With HSEsol, we obtain for zirconium copper antimonide (Zr$_2$CuSb$_3$) [P$\bar{4}$m2] a unit-cell volume of 128.3 Å³, a number of formula units Z of 1 and a volume per atom of 21.38 Å³.

With DFT-PBEsol, we obtain for intermetallic TiMn$_2$ [I4/mmm] a unit-cell volume of 71.29 Å³ and a number of formula units Z of 2.